DFT results

1. SnSi3 in P-4m2: r²SCAN volume per atom 23.4 Å3/atom
2. LaBe2H7 in Pa-3: HSE computed electronic band gap 4.41 eV
3. strontium digallide (SrGa2) in P6/mmm: r²SCAN E_form -0.60 eV/atom
4. HfZrTiSe6 in R3, sheet, 2 layers: PBE+D3(BJ) cleaving energy 0.49 J/m²